Simulation summary

In<sub>2</sub>Rh<sub>3</sub>Sc<sub>2</sub> (R-3m, no. 166)
functional: r²SCAN
E_above_hull: 67 meV/atom
cohesive energy E<sub>c</sub>: 4.98 eV atom⁻¹
density of states at the Fermi energy: 0.47 per eV per atom
bare Sommerfeld coefficient: 7.70 mJ/(mol K²)
volumetric mass density: 8.17 g/cc

CoIn<sub>2</sub>Pr (Cmmm, no. 65), double counting: fixed, bands: r2scan, kelvin: 600
functional: r2SCAN+DMFT at 600 K with a fixed double counting
remark: 4f levels left out
smaller of the magnetic-ion shares of the valence and conduction band edge states in DMFT, taken as 0 when no gap exists or a wide band sets it: 0.00 %
electronic heat capacity coefficient by DMFT: 10.4 mJ/(mol K²)

La<sub>6</sub>Ni<sub>3</sub>Zn (P2<sub>1</sub>/m, no. 11)
functional: r²SCAN
E_above_hull: 66 meV/atom
cohesive energy E<sub>c</sub>: 4.08 eV atom⁻¹
density of states at the Fermi energy: 0.95 per eV per atom
bare Sommerfeld coefficient: 22.5 mJ/(mol K²)
volumetric mass density: 6.32 g/cc

La2Al3Ge4 (Cmce)
functional: r²SCAN
E_above_hull: 41 meV/atom
cohesive energy E<sub>c</sub>: 4.34 eV atom⁻¹
density of states at the Fermi energy: 0.31 per eV per atom
bare Sommerfeld coefficient: 6.57 mJ/(mol K²)
volumetric mass density: 5.75 g/cc

Ge<sub>2</sub>InLa<sub>3</sub> (Immm, no. 71)
functional: r²SCAN
E_above_hull: 108 meV/atom
cohesive energy E<sub>c</sub>: 4.45 eV atom⁻¹
density of states at the Fermi energy: 0.71 per eV per atom
bare Sommerfeld coefficient: 10.08 mJ/(mol K²)
volumetric mass density: 6.46 g/cc

CdP<sub>15</sub> (P-1, no. 2)
functional: r2SCAN+rVV10
E_above_hull: 58 meV/atom
cohesive energy E<sub>c</sub>: 3.39 eV atom⁻¹
density of states at the Fermi energy: 0.28 per eV per atom
bare Sommerfeld coefficient: 10.4 mJ/(mol K²)
volumetric mass density: 2.98 g/cc

La<sub>7</sub>Sn<sub>3</sub> (C2/m, no. 12)
functional: r²SCAN
E_above_hull: 35 meV/atom
cohesive energy E<sub>c</sub>: 4.36 eV atom⁻¹
density of states at the Fermi energy: 1.05 per eV per atom
bare Sommerfeld coefficient: 24.7 mJ/(mol K²)
volumetric mass density: 6.81 g/cc
formation enthalpy with spin-orbit coupling: -0.632 eV atom⁻¹

Fe<sub>4</sub>TaZn (F-43m, no. 216)
functional: PBEsol+DMFT
electronic specific-heat coefficient γ: 58.278 mJ/(mol K²)